Task: estimate the r2SCAN+rVV10 shifted to the HSE06 gap result for C13H8CuF3N2Se (C2/m).
Answer: calculated absorption edge offset above E_g 0.14 eV, direct absorption onset at α = 10 μm⁻¹ 2.42 eV, 589 nm absorption coefficient due to k-conserving transitions 0.57 per μm and ideal solar cell efficiency for a 0.5 μm thick absorber with direct absorption only 18.7 %

Q: What does HSE06 give for Rb2HgF8 (C2/m)?
A: The largest magnitude of the magnetisation integrated over one Hg-centred atomic sphere is 0.60 μB and the largest magnitude of the magnetisation integrated over one F-centred atomic sphere is 0.24 μB.

Task: estimate the r2SCAN result for Au2Zn3Sn2 (P63/mmc).
Answer: width of the photon-energy range with hyperbolic dispersion 0.00 eV and interband ε_2 averaged over 800–2500 nm 48

Task: estimate the r2SCAN+rVV10 with HSE06 band edges result for a S self-interstitial in KLaS2 (R-3m) (in the growth environment that most promotes this defect).
Answer: charge-state +4 formation energy (E_F at the VB maximum) 0.61 eV, charge-state +3 formation energy (E_F at the VB maximum) 0.07 eV, charge-state +2 formation energy (E_F at the VB maximum) -0.18 eV, charge-state +1 formation energy (E_F at the VB maximum) 0.69 eV, charge-state 0 formation energy (E_F at the VB maximum) 1.24 eV and charge-state -2 formation energy (E_F at the VB maximum) 7.05 eV